formula & space group & method & result \\
\hline
BaPdAl4 & Pmma & r²SCAN & nearest-neighbour Pd–Al distance 2.39 Å; nearest-neighbour Ba–Pd distance 3.40 Å \\
tetragonal AlInZnSe$_4$ & I$\bar{4}$ & r2SCAN+rVV10 & nearest-neighbour Al–Se distance 2.40 Å; nearest-neighbour Zn–Se distance 2.46 Å; nearest-neighbour In–Se distance 2.59 Å \\
BaMg2Sn4 & Immm & r²SCAN & nearest-neighbour Mg–Sn distance 2.91 Å; shortest Sn–Sn distance 2.92 Å; nearest-neighbour Ba–Sn distance 3.68 Å \\
orthorhombic SnCuPt$_2$ & Pmmn & r²SCAN & nearest-neighbour Pt–Cu distance 2.73 Å; nearest-neighbour Pt–Sn distance 2.75 Å \\
monoclinic AgMg$_{11}$Sr & C2/m & r²SCAN & nearest-neighbour Mg–Ag distance 2.89 Å; shortest Mg–Mg distance 2.89 Å; nearest-neighbour Sr–Mg distance 3.65 Å \\
Y6AgIn & I4/mmm & r²SCAN & nearest-neighbour Y–Ag distance 3.22 Å; nearest-neighbour Y–In distance 3.22 Å; shortest Y–Y distance 3.52 Å \\
monoclinic Y$_2$Ba$_2$Ge$_4$O$_{13}$ & C2/c & r²SCAN & nearest-neighbour Ge–O distance 1.72 Å; nearest-neighbour Y–O distance 2.26 Å; nearest-neighbour Ba–O distance 2.68 Å \\
monoclinic TiHf$_2$Te$_6$ & C2/m & r2SCAN+rVV10 & nearest-neighbour Ti–Te distance 2.80 Å; nearest-neighbour Hf–Te distance 2.85 Å \\